Compound  Space group  Method  Weight fraction released as O2 in the first step [%]
Ca1 Cu3 O12 Pt4  Im-3  r2SCAN meta-GGA  1.3